Calculated properties

r²SCAN+rVV10 run on tetragonal Cu2CdSnTe4 (I-42m), at a temperature of 300 K finished: lattice thermal conductivity = 4.9 W/(m K), isotopically pure lattice thermal conductivity = 5.0 W/(m K), lattice thermal conductivity in 100 nm grains = 2.5 W/(m K), lattice thermal diffusivity = 3.7 mm²/s, isochoric heat capacity = 1.35 MJ/(m³ K), heat capacity weighted anharmonic linewidth percent of frequency = 1.9